First-principles data

Al2Au5La (Immm) | r2SCAN | cell volume V: 319.5 Å³ | number of formula units Z: 2 | volume per atom: 19.97 Å³
In2NSb (P3m1) | r2SCAN | unit-cell volume: 95.90 Å³ | number of atoms in the cell: 4
moncheite (platinum ditelluride) | HSE06 | cell volume: 75.61 Å³ | number of formula units Z: 1
RuIrCo2 (C2/m) | PET-OMat-S (machine-learned potential) | conventional cell volume: 101.0 Å³ | number of atoms in the cell: 8
CdPb2STe2 (P-3m1) | r2SCAN | unit cell volume: 178.1 Å³ | number of formula units Z: 1
ScWO4 (Cmmm) | r2SCAN+U | volume of the unit cell (12 atoms): 140.4 Å³
AlTlCu2Se2S2 (P1) | SevenNet-l3i5 (machine-learned potential) | cell volume V (Z = 1): 179.1 Å³
ordered In0.5Ga0.5S (P-6m2) | PBE+D4 | volume of the conventional unit cell (8 atoms): 189.1 Å³ | volume per atom: 23.63 Å³